Calculated properties

r2SCAN meta-GGA gives Cu3Ag [C2/m] a field gradient Vzz (Ag) of 0.54 ×10²¹ V/m² and a field gradient's asymmetry (Ag) of 0.22. r2SCAN meta-GGA gives La₄Ru₂Ag₃ [C2/c] a field gradient Vzz (Ru) of -10.6 ×10²¹ V/m², a field gradient's asymmetry (Ru) of 0.52, a quadrupole coupling size (Ru) of 118 MHz and a highest NQR line (Ru) of 33.7 MHz. r2SCAN meta-GGA gives Rb3AgGe4 [Pmmn] a field gradient Vzz (Ag) of -19.5 ×10²¹ V/m² and a field gradient's asymmetry (Ag) of 0.09. r2SCAN meta-GGA predicts that BaAu4Si [Cmcm] has a field gradient Vzz (Si) of -1.25 ×10²¹ V/m².